Computed values

r²SCAN gives La5In4Ga [P4/mmm] a shear modulus of elasticity of 22.4 GPa, a Young's modulus of 58.8 GPa, a Poisson ratio of 0.31, a volumetric mass density of 6.75 g/cc, a K of 52.3 GPa and an A_U of 3.3. B3LYP predicts that CaZn2P2 [P-3m1] has a formation enthalpy of -0.85 eV/atom. HSE06 with spin–orbit coupling gives holes in ordered AgIn0.5Ga0.5Se2 [I-4] a maximum power factor per unit relaxation time (PF/τ) for Seebeck magnitudes ≥ 100 μV/K at 300 K of 6.7 ×10¹⁰ W/(m K² s). LDA predicts that Ga4Al3N5AsP [Cm] (remark: doubtful: it includes the strain energy of another functional's geometry) has a mixing enthalpy with respect to Cm Ga4Al3N5P2 and Cm Ga4Al3N5As2 of 1.726 meV/atom. r²SCAN gives SrMg5Pt2 [Immm] an absorptive part of the interband relative permittivity at 3 eV of 4.9 and an absorptive part of the interband relative permittivity at 5 eV of 2.7. r2SCAN with spin–orbit coupling gives MgMnCu4Ga2 [P4/mmm] an orbital contribution to the Cu magnetic moment with spins oriented along the c axis of 0.002 Bohr magnetons and a Cu orbital moment for magnetization along the a axis of 0.002 Bohr magnetons. r²SCAN predicts that Y2O2(CO3) [Cmcm] (at T = 300 K) has a 50% thermal conductivity accumulation frequency at 100 nm grain size of 87 cm^-1 and a 90% thermal conductivity accumulation frequency at 100 nm grain size of 240 cm^-1. r2SCAN+U predicts that Sr3MnSnO7 [I4mm] has a VB1–VB2 splitting in the spin channel of the VBM of 0.00 eV. PBE gives ordered Hf0.5Zr1.5Co [Fd-3m] a formation enthalpy of -0.23 eV/atom. HSE06 with spin–orbit coupling predicts that PtBe5 [F-43m] has an intrinsic Seebeck coefficient at 300 K with DOS scattering of 400 uV/K, an intrinsic Seebeck coefficient at 600 K with DOS scattering of 262 uV/K and an intrinsic Seebeck coefficient at 900 K with DOS scattering of 194 uV/K. r²SCAN gives LiGa2SbO6 [C2/c] a mean Bader effective charge Q_B of Li of 0.91 e, a mean Bader effective charge Q_B of Ga of 1.96 e, a mean Bader effective charge Q_B of Sb of 3.11 e and a mean Bader effective charge Q_B of O of -1.32 e. rev-vdW-DF2 gives SrPt2Zn3 [P6/mmm] (+3.38% shear strain between [11-20] and [1-100]) a DOS within ~0.2 eV of E_F of 0.354 states/eV per atom. WC gives C incorporated on the N sublattice (C_N) (5-fold site) in Nb4N5 [I4/m] (substitution level 1/20) (remark: doubtful: it includes the strain energy of another functional's geometry) a ΔE_sub of 2.27 eV. PBEsol gives Nb2MoCo [P4/mmm] (uniaxially strained by +2.4% along [001]) a DOS within ~0.2 eV of E_F of 0.918 states/eV per atom, a Fermi-surface average of v_F of 2.862 10⁵ m/s, a spin polarization ratio near the Fermi energy of 14.24 %, a highest spin magnetic moment among all atomic sites of 0.871 Bohr magnetons, an energy relative to the unstrained structure of 6.815 meV/atom and a stress along the uniaxial loading direction (positive for tension) of 5.760 GPa. LDA gives MgTi3Fe4 [R-3m] a net magnetization of 0.18 μ_B/atom. SevenNet-0+D3(BJ) (machine-learned potential) predicts that LiScPb2O6 [R3] has a shear modulus (VRH average) of 44.01 GPa, a modulus of elasticity (Hill average) of 114.0 GPa, a C11 of 166.1 GPa, a C12 of 78.03 GPa, a C13 of 58.64 GPa and a C33 of 127.9 GPa.